compound	symmetry	functional	remark	magnetic moment per formula unit [μB]
skutterudite Co4KSb12	-	DFT (PBEsol)	-	0.00
CuHoO2	R-3m	DFT (r2SCAN)	4f moments left out	0.00